DFT results

| Compound | Space group | Case | measured | Method | Remark | Result |
|---|---|---|---|---|---|---|
| Zn₃InGaO₆ | R3m | - | - | PBEsol | - | calculated lowest direct band-gap energy E_dir 1.001 eV |
| In4GaAlN6 | P3m1 | - | - | r2SCAN | - | calculated lowest direct band-gap energy E_dir 0.602 eV |
| Cs2Cd2SPo2 | C2/m | (010) surface, 11.8 Å film | - | BLYP | - | calculated lowest direct band-gap energy E_dir 1.433 eV |
| Li₃NbO₄ | I4̄2m | - | - | r2SCAN | - | calculated lowest direct band-gap energy E_dir 5.837 eV |
| MgHfN₂ | P3m1 | - | - | r²SCANh | - | calculated lowest direct band-gap energy E_dir 4.415 eV |
| SrPt₄Sb₆ | C2/c | - | - | r2SCAN | doubtful: the gap is so narrow that the bands may be crossed or inverted | calculated lowest direct band-gap energy E_dir 0.122 eV |
| In₂SnTeO₈ | Cmmm | (1 0 0)-oriented surface, film thickness 10.0 Å | - | HISS+SOC | doubtful: the gap is so narrow that the bands may be crossed or inverted | calculated lowest direct band-gap energy E_dir 0.123 eV |
| AlHBr | Immm | in the unit cell of TlHBr | - | HISS | - | calculated lowest direct band-gap energy E_dir 2.696 eV |
| CaGe₄O₉ | C2 | biaxially strained by +1% in the (010) plane, cell otherwise fixed | - | PBE0-1/3 | - | calculated lowest direct band-gap energy E_dir 6.627 eV |
| CdHg₂S₃ | Cc | (0 1 0)-oriented surface, film thickness 18.6 Å | - | PBEsol | - | calculated lowest direct band-gap energy E_dir 0.477 eV |
| SnS2 | R-3m | +1.2% uniaxial strain along [1-100] | unstrained SnS2 (CdI2 type, P-3m1): smallest direct gap = 2.88 eV (single crystal, forbidden direct transitions, optical absorption) | HSE06+D3 | - | calculated lowest direct band-gap energy E_dir 2.358 eV; energy relative to the unstrained structure 1.064 meV atom⁻¹; σ (uniaxial, tension positive) 1.413 GPa |
| Ir₂Sn₂SeS | Pc | biaxially strained by +2.4% in the (010) plane, cell otherwise fixed | - | r²SCAN+rVV10+SOC | - | calculated lowest direct band-gap energy E_dir 0.631 eV |